DFT-PBEsol gives Au2ZnSnTe4 [I-42m] a unit cell volume (16 atoms) of 494.5 Å³.
DFT-r2SCAN gives Fr₃LiIrO₄ [C2/c, monoclinic] a cell volume (Z = 4) of 784.8 Å³.
rev-vdW-DF2 gives Li2ZnGe [F-43m] a conventional cell volume (Z = 4) of 230.2 Å³.
DFT-PBE predicts that zinc-blende ZnTe has a cell volume of 237.3 Å³, a number of atoms in the cell of 8 and a volume per atom of 29.66 Å³.
DFT-r2SCAN gives Ba₄Sn₁₁Ge [Imm2, orthorhombic] a unit cell volume of 997.3 Å³, a number of atoms in the cell of 32 and a volume per atom of 31.16 Å³.
DFT-PBE gives CsRbAgInCl6 [F-43m] a unit cell volume (Z = 4) of 1191 Å³.
DFT-r2SCAN gives MgAu₁₄Ga [P4/mmm, tetragonal] a unit cell volume (Z = 1) of 277.8 Å³.
DFT-r2SCAN predicts that Na3TeF [Pm-3m] has a cell volume V (5 atoms) of 101.1 Å³.
PET-OMat-S (machine-learned potential) gives Be₂HgZnSeTe₃ [Pmm2, orthorhombic] a unit-cell volume of 208.7 Å³ and a number of atoms in the cell of 8.
PBEsol, at 300 K with vibrations, on the crystal relaxed again in that predicts that Si2ON2 [Cmc21] has a cell volume V of 241.4 Å³ and a number of atoms in the cell of 20.
DFT (LDA) predicts that Hg₆STe₅ [C222, orthorhombic] has a cell volume V (24 atoms) of 773.5 Å³ and a volume per atom of 32.23 Å³.
r²SCAN+rVV10 predicts that CsBi₄Te₆ (caesium bismuth telluride) [C2/m, monoclinic] has a unit cell volume (Z = 8) of 3260 Å³.